First-principles data

Ir2VMg (space group P4/mmm) by DFT-r2SCAN → abs(m_spin) on V (SOC) 0.61 μB, net spin magnetic moment including spin–orbit interaction 0.65 μB per formula unit
low-temperature GeS2 (space group Fdd2) by HSE06+D3 → net magnetization 0.00 μB per atom
hexagonal Tc(10-10)/orthorhombic FeB(001) by r2SCAN+rVV10 → interface separation energy 4.63 J/m², shortest interatomic distance across the interface 2.08 Å, work function difference (Tc minus FeB) -0.0464 eV
CoAl(110) in contact with polar orthorhombic hafnia-structured HfO2(210) by r2SCAN+rVV10 with HSE06 band edges → n-type SBH 2.29 eV
Yb contact on ZnSe(001) by r2SCAN with HSE06 band edges (remark: this method failed a lab check: a barrier's change between two contacts on one III–V crystal; this method failed a lab check: a barrier's change between two nitrides or other such compounds on Si or Ge) → n-type SBH -0.129 eV, p-type SBH 2.42 eV
URh2Rb2S6 (space group C2/m) by DFT-r2SCAN → net magnetization 0.00 μB per atom
ReTb3O7 (space group Amm2) by DFT-HSE06 (remark: 4f moments left out) → magnitude of the largest Re magnetic moment within atomic spheres 0.87 μB
Ir2O2F3, (001) surface slab, ≈11-Å-thick layer with the outermost F substituted by Br, indices in the ordered crystal's lattice basis by DFT-PBEsol → computed band-gap energy 0.00 eV